Calculated properties

ZrCl2 (Fmm2); rVV10; volume of the unit cell 265.4 Å³; number of formula units Z 4; volume per atom 22.12 Å³
Sn3C5 (P-43m, #215); MS0; unit-cell volume (8 atoms) 103.4 Å³